First-principles data

[DFT-HSE06] CrSi2 (space group Fddd): lowest optical phonon at the zone centre (negative if imaginary) = 187.6 cm⁻¹
[r²SCAN+U shifted to the HSE06 gap] FeHO7P2 (space group P2_1/c): onset of direct absorption at 1 per μm = 4.07 eV, calculated onset above band gap = 0.00 eV, onset of direct absorption at 10 per μm = 4.32 eV, direct absorption at 589 nm = 0.00 per μm, efficiency of an ideal solar cell 0.5 μm thick by direct absorption = 0.0 %
[r²SCAN with HSE06 band edges] ordered Cd0.25Zn0.75Se (space group P-43m), Se antisite on the Cd site, in the growth that favours it most (remark: further charges may be stable): formation energy with Fermi level in mid gap = 1.67 eV
[MS2] Pt5Se4 (space group P2_1/c): formation energy = -0.27 eV/atom; vs measured: formation enthalpy = -265.4 kJ/mol (298 K)